DFT results

We ran LDA on elemental silicon and found that its volume of the unit cell is 156.5 Å³, its number of atoms in the cell is 8 and its volume per atom is 19.57 Å³.